Simulation summary

compound  space group  case  functional  result
Rb$_{2}$Na$_{2}$PuSe$_{4}$  #12  -  r²SCAN+rVV10  energy separation to the next valence band of the same spin 0.04 eV
YCuSe$_{2}$  #10  -  r2SCAN  dE_g/dP -52.3 meV/GPa; computed bandgap volume deformation potential α$_{V}$ 3.09 eV; B 59.0 GPa
Y$_{5}$AgSe$_{8}$  #216  calculated at 300 K  r²SCAN+rVV10  median mean free path of heat-carrying phonons 51 nm; median v$_{g}$ (heat carriers) 1.7 km s⁻¹; median lifetime of heat-carrying phonons 22 ps
Sr$_{2}$NaO$_{2}$Br  #166  -  PBEsol  frequency of the lowest Γ-point optical mode (negative values denote imaginary frequencies) 37.79 1/cm; direction-averaged optical dielectric constant 3.446; n$_{∞}$ (orientational average) 1.856; birefringence Δn (n$_{e}$ − n$_{o}$) -0.068